Simulation summary

At the DFT (r2SCAN) level, a (010)-oriented YNiGa4 surface [No. 63] (terminated by half a plane of Ga, with Ga beneath) shows a workfunction of 4.3 eV.
According to SG4, CuPdSn6 [R-3] has a D(E) averaged from about 0.2 eV below to about 0.2 eV above E_F of 0.408 states/eV per atom.
According to r2SCAN shifted to the HSE06 gap, Ag2Te4O11 [P-1] has a static index of refraction (electronic only) of 2.21, an optical dielectric constant of 4.86, a refractive index at 589 nm of 2.31, an optical anisotropy Δn in the long-wavelength limit of 0.099, an optical anisotropy Δn (589 nm) of 0.119 and a constringence of 12.
At the DFT (r2SCAN) level, YFe2GaC [No. 63] shows a Bader partial charge averaged over Y sites of 1.82 e, a Bader partial charge averaged over Fe sites of 0.13 e, a Bader partial charge averaged over Ga sites of -0.52 e and a Bader partial charge averaged over C sites of -1.57 e.
At the HSE06 + spin-orbit coupling level, ordered W0.75Mo0.25Se2 [No. 187] shows an intrinsic conductivity normalised by the relaxation time τ at 600 K of 2.4e-05 ×10¹⁸ per Ω m s and an intrinsic conductivity normalised by the relaxation time τ at 900 K of 0.0032 ×10¹⁸ per Ω m s.
According to r2SCAN+U, Ba3Ti2TaO9 [No. 164] has a ΔE_f of -3.4 eV atom⁻¹.
In the lab, Y2O3 (Ia-3) shows a cohesive energy of 6.92 eV per atom. At the diffusion Monte Carlo on cohesion (with LDA's fixed nodes) level, monoclinic Y2O3 [C2/m] shows an atomisation energy per atom calculated with diffusion QMC of 7.29 eV atom⁻¹.
At the DFT (r2SCAN) level, ZrRuIrIn [No. 216] shows a total DOS at the Fermi energy calculated with SOC of 0.08 per eV per atom.
According to DFT (r2SCAN), Ti6CoGa2 [No. 189] has a V_zz(Co) of 10.3 ×10²¹ V/m², a η_Q(Co) of 0.00, a Co quadrupolar coupling constant C_Q (absolute value) of 105 MHz, a highest pure quadrupole resonance frequency of cobalt of 22.4 MHz, a V_zz(Ga) of 9.80 ×10²¹ V/m² and a η_Q(Ga) of 0.02.
According to DFT-PBEsol, La4Lu [No. 166] (at p = 2 GPa) has an average volume per atom of 31 A^3/atom.
According to hybrid DFT (HSE06), interstitial H in Er2HfS5 [No. 62] (remark: 4f levels left out) has a (+/−) CTL above the VBM of 1.50 eV and a (+/−) CTL below the CBM of 0.58 eV.
According to r2SCAN+rVV10, Bi2FeTe5 [No. 164] has a ΔE_f of -0.1 eV atom⁻¹.